DFT results

- Sr3LaMn4O12 (space group #25): r²SCAN+U ΔE_hull 10 meV atom⁻¹, DOS at EF 0.10 per eV per atom, bare Sommerfeld coefficient 4.6 mJ/(mol K²), ρ 6.00 g/cm³
- Ni4Be2GeSi (space group #123): r²SCAN, harmonic, at constant volume molar heat capacity at constant volume at 298 K (harmonic, r²SCAN) 174.4 J/(mol K)
- MgCu5S5Se (space group P3m1): PBEsol+DMFT electronic specific heat coefficient 20.26 mJ/(mol K²)
- Hf5Os4Co (space group #123): PBEsol+DMFT electronic specific heat coefficient 10.05 mJ/(mol K²)
- Sr2Ge3O8 (space group C2/m): r²SCAN, harmonic upper edge divided by lower edge of the lowest-frequency gap in the r2SCAN phonon spectrum (set to 1 without a gap) 1, r2SCAN ZPE 69.6 meV atom⁻¹, r2SCAN vibrational entropy at 298 K 242 J/(mol K)
- LiLa4CoO8 (space group #65): r²SCAN+U phonon entropy Sph(50 K) 27 J/(mol K), phonon entropy Sph(100 K) 94 J/(mol K), phonon entropy Sph(200 K) 228 J/(mol K), phonon entropy Sph(298 K) 333 J/(mol K), phonon entropy Sph(600 K) 553 J/(mol K), phonon entropy Sph(1000 K) 725 J/(mol K)
- Sb-substituted AgAl (4 of 10 Al sites): r2SCAN (remark: it fails the test of stability) (V_compound − V_elements)/V_elements -0.397 %, heat of formation (ΔH_form) 0.107 eV/atom, E_hull (compound itself excluded from the hull) 0.22 eV/atom
- Rb4CrNp3S8 (space group R-3m): r²SCAN+rVV10 ΔE_hull 50 meV atom⁻¹, cohesive energy per atom 4.60 eV/atom, DOS at EF 0.16 per eV per atom, bare Sommerfeld coefficient 6.1 mJ/(mol K²), ρ 5.27 g/cm³